When RbTlHfS3 [P21/m] is calculated with r²SCAN+rVV10, the formation energy is -1.45 eV per atom.